Computed values

When LiLa2ScS5 (space group No. 36) is calculated with r2SCAN, the energy above hull is 43 meV/atom, the cohesive energy is 5.39 eV/atom and the density is 4.20 g/cm³.
When CrPSe3 (space group No. 2) is calculated with r2SCAN+rVV10, the energy above hull is 24 meV/atom, the cohesive energy is 3.53 eV/atom and the density is 4.79 g/cm³.